orthorhombic CaLa$_2$Ag in Immm, orthorhombic by DFT (r2SCAN) → energy above the hull (EAH) 73 meV per atom, cohesive energy E$_c$ 3.29 eV/atom, electronic DOS g(E$_F$) 1.28 per eV per atom, unenhanced Sommerfeld coefficient γ 12.04 mJ/(mol K²), density 5.50 g/cm3
Pt2Au7 in P-62m by DFT (r2SCAN) → energy above the hull (EAH) 68 meV per atom, cohesive energy E$_c$ 3.86 eV/atom, electronic DOS g(E$_F$) 0.36 per eV per atom, unenhanced Sommerfeld coefficient γ 7.65 mJ/(mol K²), density 19.01 g/cm3, ΔE$_f$ with SOC 0.067 eV/atom
FeIn(BO3)2 in R-3 by r²SCAN+U → isochoric heat capacity C$_V$ at T = 50 K 15 J/(mol K), isochoric heat capacity C$_V$ at T = 100 K 54 J/(mol K), isochoric heat capacity C$_V$ at T = 200 K 118 J/(mol K), isochoric heat capacity C$_V$ at T = 298 K 156 J/(mol K), isochoric heat capacity C$_V$ at T = 600 K 211 J/(mol K), isochoric heat capacity C$_V$ at T = 1000 K 233 J/(mol K)
a-W$_4$La by DFT (r2SCAN) (remark: a learned potential made the glass; the alloy has partly unmixed) → electronic DOS g(E$_F$) 0.85 per eV per atom, bare electronic specific heat coefficient 2.4 ×10⁻⁴ k_B/K per atom
hexagonal TiRuAl$_2$ in P-6m2, hexagonal by PET-OMAD-S (machine-learned potential) → S(298.15 K) 107.00 J/(mol K)
La2InGe2 in Pbam by DFT (r2SCAN) → energy above the hull (EAH) 14 meV per atom, cohesive energy E$_c$ 4.46 eV/atom, electronic DOS g(E$_F$) 0.38 per eV per atom, unenhanced Sommerfeld coefficient γ 4.40 mJ/(mol K²), density 6.71 g/cm3
cubic ScNiAs in F-43m, cubic by r²SCAN, harmonic → first phonon band gap edge ratio from r2SCAN (upper/lower, 1 when there is no gap) 1.17, r2SCAN-calculated energy of zero-point motion 37.4 meV per atom, vibrational entropy S$_{vib}$ at 298 K (r2SCAN) 83.7 J/(mol K)
PaRuAsH in P4/nmm by DFT (r2SCAN) → energy above the hull (EAH) 0.0 meV per atom, cohesive energy E$_c$ 5.21 eV/atom, electronic DOS g(E$_F$) 0.63 per eV per atom, unenhanced Sommerfeld coefficient γ 5.92 mJ/(mol K²), density 11.64 g/cm3, ΔE$_f$ with SOC -0.758 eV/atom
orthorhombic RuGe$_2$ in Pnnm, orthorhombic, lattice fixed to that of PtGe$_2$ by PBEsol+DMFT → electronic heat capacity coefficient 0.534 mJ/(mol K²)
ZnPdF6 in R-3 by r²SCAN, harmonic → vibrational entropy S$_{vib}$ at 298 K (r2SCAN) 183.2 J/(mol K), frequency of the top phonon branch at Γ at the r2SCAN level, ignoring LO-TO splitting 582 cm⁻¹, largest imaginary phonon frequency (r2SCAN, given as negative, 0 if none) 0 cm⁻¹, softest optical mode frequency at the Γ point (r2SCAN, negative for an unstable mode) 144 cm⁻¹, avg. phonon freq. (DFT, r2SCAN) 301 cm⁻¹, r2SCAN-calculated energy of zero-point motion 56.0 meV per atom
rhombohedral Ag$_2$Zn$_3$ in R-3m, rhombohedral by DFT (r2SCAN) → energy above the hull (EAH) 45 meV per atom, cohesive energy E$_c$ 2.04 eV/atom, electronic DOS g(E$_F$) 0.26 per eV per atom, unenhanced Sommerfeld coefficient γ 3.10 mJ/(mol K²), density 8.84 g/cm3
Zr6P2S in C2/m by DFT (r2SCAN) → energy above the hull (EAH) 51 meV per atom, cohesive energy E$_c$ 6.05 eV/atom, electronic DOS g(E$_F$) 0.71 per eV per atom, unenhanced Sommerfeld coefficient γ 14.94 mJ/(mol K²), density 6.09 g/cm3
trigonal Ti$_4$CSb$_2$P in P-3m1, trigonal by DFT (r2SCAN) → energy above the hull (EAH) 85 meV per atom, cohesive energy E$_c$ 5.17 eV/atom, electronic DOS g(E$_F$) 0.68 per eV per atom, unenhanced Sommerfeld coefficient γ 12.80 mJ/(mol K²), density 6.05 g/cm3, ΔE$_f$ with SOC -0.813 eV/atom
tetragonal La$_2$Pt$_4$ZnSi$_3$ in P-4m2, tetragonal by DFT (r2SCAN) → energy above the hull (EAH) 0.0 meV per atom, cohesive energy E$_c$ 5.74 eV/atom, electronic DOS g(E$_F$) 0.49 per eV per atom, unenhanced Sommerfeld coefficient γ 11.5 mJ/(mol K²), density 10.85 g/cm3, ΔE$_f$ with SOC -1.115 eV/atom
monoclinic AgAsO$_4$ in C2/c, monoclinic by DFT (r2SCAN) → isochoric heat capacity C$_V$ at T = 50 K 21.6 J/(mol K), isochoric heat capacity C$_V$ at T = 100 K 49.2 J/(mol K), isochoric heat capacity C$_V$ at T = 200 K 85.8 J/(mol K), isochoric heat capacity C$_V$ at T = 298 K 108.0 J/(mol K), isochoric heat capacity C$_V$ at T = 600 K 135.6 J/(mol K), isochoric heat capacity C$_V$ at T = 1000 K 144.0 J/(mol K)
orthorhombic TiNbSi in Pnma, orthorhombic by DFT (r2SCAN) → energy above the hull (EAH) 78 meV per atom, cohesive energy E$_c$ 5.90 eV/atom, electronic DOS g(E$_F$) 0.63 per eV per atom, unenhanced Sommerfeld coefficient γ 4.47 mJ/(mol K²), density 5.74 g/cm3
amorphous iron-tantalum-boron (64 at.% Fe, 10 at.% Ta and 26 at.% B) by DFT (r2SCAN) (remark: a learned potential made the glass) → S$_{vib}$ at room temperature 2.98 k_B per atom, zero-point energy 51.4 meV per atom
6H-perovskite Ba$_3$SmIr$_2$O$_9$ by DFT (r2SCAN) → energy above the hull (EAH) 0.0 meV per atom, electronic DOS g(E$_F$) 0.28 per eV per atom, unenhanced Sommerfeld coefficient γ 10.1 mJ/(mol K²), density 8.09 g/cm3, μ$_{net}$ without 4f moments 0.96 μB per formula unit, ΔE$_f$ with SOC -2.336 eV/atom
YAsS in I4/mmm by DFT (r2SCAN) → cohesive energy E$_c$ 5.08 eV/atom, electronic DOS g(E$_F$) 0.08 per eV per atom, unenhanced Sommerfeld coefficient γ 0.60 mJ/(mol K²), density 5.22 g/cm3
orthorhombic NbCoP in Pnma, orthorhombic by PBEsol+DMFT → electronic heat capacity coefficient 6.822 mJ/(mol K²)
orthorhombic Sr$_3$LaMnCrO$_8$ in Amm2, orthorhombic by r²SCAN+U → isochoric heat capacity C$_V$ at T = 50 K 43 J/(mol K), isochoric heat capacity C$_V$ at T = 100 K 126 J/(mol K), isochoric heat capacity C$_V$ at T = 200 K 232 J/(mol K), isochoric heat capacity C$_V$ at T = 298 K 283 J/(mol K), isochoric heat capacity C$_V$ at T = 600 K 329 J/(mol K), isochoric heat capacity C$_V$ at T = 1000 K 342 J/(mol K)
tetragonal CrRhGeO$_6$ in P4$_2$nm, tetragonal by r²SCAN+U → isochoric heat capacity C$_V$ at T = 50 K 9.0 J/(mol K), isochoric heat capacity C$_V$ at T = 100 K 43.2 J/(mol K), isochoric heat capacity C$_V$ at T = 200 K 113.4 J/(mol K), isochoric heat capacity C$_V$ at T = 298 K 156.6 J/(mol K), isochoric heat capacity C$_V$ at T = 600 K 203.4 J/(mol K), isochoric heat capacity C$_V$ at T = 1000 K 216.0 J/(mol K)
orthorhombic Co$_3$V$_2$O$_8$ in Cmc2$_1$, orthorhombic by r²SCAN+U → S$_{vib}$(50 K) 10 J/(mol K), S$_{vib}$(100 K) 49 J/(mol K), S$_{vib}$(200 K) 150 J/(mol K), S$_{vib}$(298 K) 238 J/(mol K), S$_{vib}$(600 K) 429 J/(mol K), S$_{vib}$(1000 K) 586 J/(mol K)
amorphous tungsten-boron (67 at.% W and 33 at.% B) by DFT (r2SCAN) (remark: a learned potential made the glass) → electronic DOS g(E$_F$) 0.43 per eV per atom, bare electronic specific heat coefficient 1.2 ×10⁻⁴ k_B/K per atom